| compound | symmetry | functional | remark | E_form [eV atom⁻¹] |
|---|---|---|---|---|
| monoclinic Al₂NaKTe₂S₂ | C2/c, no. 15 | r²SCAN+rVV10 | - | -1.15 |
| trigonal Fe₂LiCsI₈ | P3̄, no. 147 | r²SCAN+U+rVV10 | - | -0.72 |
| HfMo2Ga2 | P4/mbm | vdW-DF3-opt1 | doubtful: it includes the strain energy of another functional's geometry | -0.26 |
| rhombohedral Al₃CrTa₂ | R3̄m, no. 166 | DFT (r2SCAN) | - | -0.27 |
| Ba3Ta2Se9 | P21/c | BLYP | it relaxed far from the starting structure | -1.36 |
| orthorhombic PtNiTa | Pmmn, no. 59 | MS-PBEl | doubtful: it includes the strain energy of another functional's geometry | -0.55 |
| BaCuAlSi2 | I-4m2 | SG4 | - | -0.37 |
| hexagonal PtEu | P6₃/mmc, no. 194 | DFT-PBEsol | - | -0.93 |
| triclinic Sn₁₆PtCa₇O₃₂ | P1, no. 1 | DFT (r2SCAN) | - | -1.97 |
| Sr2CuSO6 | I4/m | DFT (LDA) | doubtful: it includes the strain energy of another functional's geometry | -2.09 |
| rhombohedral RuBaAs₂ | R3̄m, no. 166 | SevenNet-0 (machine-learned potential) | doubtful: it relaxed to a cell whose proportions differ from the given one's by over 8% | -0.64 |
| monoclinic C₁₂H₁₈N₄ | P2₁/c, no. 14 | r²SCAN+rVV10 | - | 0.01 |
| monoclinic MoSr₃S₆ | C2/m, no. 12 | DFT (r2SCAN) | - | -1.47 |
| rhombohedral IrFe₈Zr₃ | R3m, no. 160 | DFT (r2SCAN) | - | -0.21 |
| Na3CuTi3S8 | R-3m | DFT (r2SCAN) | - | -1.33 |
| Ti5Ta2Nb2 | P-1 | DFT (r2SCAN) | - | 0.06 |